Calculated properties

Within GGA-PBEsol, delafossite AlCuO2 (space group #166) ((0001) biaxial strain, ε = -3%) (remark: doubtful) is found to have a κph ∥ c at 300 K of 90.16 W/m-K. Experimentally, unstrained AlCuO2 (delafossite, R-3m) has a thermal conductivity of 3.5 W/(m K) (298 K, bulk material). Within PBE+D3(BJ), CdCl2-type CdBr2 (P = 2 GPa) (remark: doubtful) is found to have a κph ∥ c at 300 K of 1.503 W/m-K. rutile SnO2 (space group #136) ((001) biaxial strain, ε = -4.5%) was studied in GGA-PBEsol (remark: doubtful), where its κph ∥ c at 300 K equals 27.40 W/m-K. In the lab, unstrained SnO2 (tetragonal, P42/mnm) shows a thermal conductivity of 51.4 W/(m K) (single crystal, along c, 298 K, laser flash).